Simulation summary

## Y2Co3Rh [R-3m]
PBEsol results
remark: not the ground state
total magnetic moment: 2.36 μB/formula unit